Computed values

Crystal & Symmetry & Case & Theory & Result \\
\hline
Y$_{4}$GaTe$_{3}$ (yttrium gallium telluride) & P2/c, monoclinic & - & GGA-PBEsol & E$_{form}$ -1.25 eV atom⁻¹ \\
SiS2-type BeBr$_{2}$ & - & (010) face, terminated by Br over Be, from the bulk band edges & HSE06 hybrid DFT & E$_{vac}$ − E$_{CBM}$ 1.28 eV \\